First-principles data

[AM05] BaCuHfO4 (I4mm): conventional cell volume = 184.7 Å³, number of formula units Z = 2
[PBEsol] Zr4Ru3Rh (Amm2): unit cell volume = 277.0 Å³, number of formula units Z = 2
[r²SCAN+rVV10] K3Na3SnI8 (R-3m): cell volume V (hexagonal axes, 45 atoms) = 1778 Å³
[r²SCAN] NaPd3O4 (Pm-3n): volume of the conventional unit cell = 181.9 Å³, number of atoms in the cell = 16
[PBEsol] ZrTaPd10 (C2/m): conventional cell volume (24 atoms) = 362.1 Å³, volume per atom = 15.09 Å³
[r²SCAN] Y4As3Sb (Cmmm): volume of the unit cell = 415.6 Å³, number of formula units Z = 2
[r²SCAN] Sc2YInAl2N6 (P1): cell volume V (Z = 1) = 161.6 Å³, volume per atom = 13.47 Å³
[vdW-DF-cx] zinc-blende BP (F-43m): unit-cell volume (8 atoms) = 93.52 Å³
[PET-OMat-S (machine-learned potential)] Co2NiRu5 (I4/mmm): unit-cell volume (16 atoms) = 202.6 Å³, volume per atom = 12.66 Å³
[HSE06] barium tetratitanate (BaTi4O9) (P4/n): unit-cell volume = 437.6 Å³, number of atoms in the cell = 28
[mBEEF] strontium hexafluorozirconate (SrZrF6) (Fm-3m): unit cell volume (Z = 4) = 700.4 Å³
[PBEsol] LaCu2AsP (Cmcm): unit-cell volume (20 atoms) = 345.8 Å³
[r²SCAN] VGaB (Cmcm): volume of the conventional unit cell (12 atoms) = 131.4 Å³
[SevenNet-l3i5 (machine-learned potential)] IrMn (P4/mmm): conventional cell volume = 25.96 Å³, number of formula units Z = 1, volume per atom = 12.98 Å³
[r²SCAN+rVV10] rhenium oxytrichloride (ReOCl3) (C2/m): conventional cell volume (20 atoms) = 427.4 Å³
[LDA] In2AsSb (Pmm2): unit-cell volume = 363.9 Å³, number of formula units Z = 3
[PBE+D3] K4Nb2S11 (Pca2_1): unit cell volume = 1714 Å³, number of formula units Z = 4, volume per atom = 25.21 Å³
[r²SCAN] Ti3Cu2O (P4132): volume of the conventional unit cell (Z = 4) = 301.4 Å³
[PBEsol] InGa3Al4N2As6 (Cm): volume of the conventional unit cell = 681.8 Å³, number of atoms in the cell = 32
[PBEsol] KLaSn2O6 (P4/mmm): cell volume V = 134.0 Å³, number of formula units Z = 1, volume per atom = 13.40 Å³
[PBEsol] Sb2GaP3 (Imm2): cell volume V = 254.7 Å³, number of atoms in the cell = 12
[PBEsol] iron(II) sulfide (FeS) (P-6m2) (remark: not the ground state): cell volume V (2 atoms) = 25.43 Å³, volume per atom = 12.72 Å³
[r²SCAN] Ga2PSb (R3m): conventional cell volume (hexagonal axes) = 585.9 Å³, number of formula units Z = 6
[r²SCAN+rVV10] Cs (Im-3m): unit cell volume (2 atoms) = 234.2 Å³